{"formula": "ordered Hf0.5Ti0.5Mn", "sg": "P4/mmm, #123", "xc": "r2SCAN", "nearest-neighbour Hf–Mn distance [angstrom]": 2.77, "nearest-neighbour Ti–Mn distance [angstrom]": 2.77}
{"formula": "Sn4GaAu3Sr2", "sg": "P-4m2, #115", "xc": "r2SCAN", "nearest-neighbour Au–Sn distance [angstrom]": 2.67, "nearest-neighbour Ga–Sn distance [angstrom]": 2.78, "nearest-neighbour Sr–Sn distance [angstrom]": 3.54}
{"formula": "ReZr2", "sg": "P42/mnm, #136", "xc": "r2SCAN", "Re–Re nearest-neighbor distance [angstrom]": 2.59, "Zr–Zr nearest-neighbor distance [angstrom]": 2.73}
{"formula": "Sr3La", "sg": "P63/mmc", "xc": "r2SCAN", "Sr–Sr nearest-neighbor distance [angstrom]": 4.09, "nearest-neighbour Sr–La distance [angstrom]": 4.11}